Calculated properties

Within r²SCAN, the (110) surface of V3Sn (Cmcm, orthorhombic) (terminated by Sn over V) is found to have a site-projected magnetic moment of the outermost V atoms of 0.04 μ_B.

Within r2SCAN+U, the (110) surface of NaVSi2O6 pyroxene (terminated by O over VO) is found to have a site-projected magnetic moment of the outermost V atoms of 1.45 μ_B.

Within r²SCAN, the (001) surface of FeNi2 (C2/m, monoclinic) (terminated by half a plane of Ni over Fe) is found to have a site-projected magnetic moment of the outermost Ni atoms of 0.83 μ_B and a site-projected magnetic moment of the outermost Fe atoms of 3.25 μ_B.

Within r2SCAN+U, the (112) surface of SrMnF4 (I41/a) (ending in F over 2 F) is found to have a site-projected magnetic moment of the outermost Mn atoms of 4.14 μ_B.

The (10-11) surface of rhombohedral lanthanum nickel manganese oxide (R-3, rhombohedral) (terminated by half a plane of Ni over O) was studied in r2SCAN+U, where its site-projected magnetic moment of the outermost Ni atoms equals 1.47 μ_B and its site-projected magnetic moment of the outermost Mn atoms equals 2.59 μ_B.

Within r²SCAN, the (001) surface of La5V3O7Se6 (Pmmn, orthorhombic) (terminated by Se over 2 La) is found to have a site-projected magnetic moment of the outermost V atoms of 0.78 μ_B.

The (010) surface of Ba4RuIr2O10 (Cmc21) (ending in 2 O over 2 Ba and RuIrO2) was studied in r²SCAN, where its site-projected magnetic moment of the outermost Ru atoms equals 1.10 μ_B.

The (110) surface of dittmarite-type KNiPO4·H2O (terminated by H over O and O) was studied in r2SCAN+U, where its site-projected magnetic moment of the outermost Ni atoms equals 1.66 μ_B.

Within r²SCAN, the (101) surface of stannite copper iron tin sulphide (terminated by half a plane of Sn over S) is found to have a site-projected magnetic moment of the outermost Fe atoms of 3.42 μ_B.

Within r²SCAN, the (100) surface of Cr4Al11 (P-1, triclinic) (terminated by half a plane of Al over Al and 2 Al) is found to have a site-projected magnetic moment of the outermost Cr atoms of 2.94 μ_B.

The (001) surface of CaCuP2O7 (P21/c, monoclinic) (terminated by O over Ca) was studied in r²SCAN, where its site-projected magnetic moment of the outermost Cu atoms equals 0.70 μ_B.

Within r2SCAN+U, the (101) surface of ZnVO3 (Cmcm, orthorhombic) (terminated by ZnVO3 over ZnVO3) is found to have a site-projected magnetic moment of the outermost V atoms of 0.69 μ_B.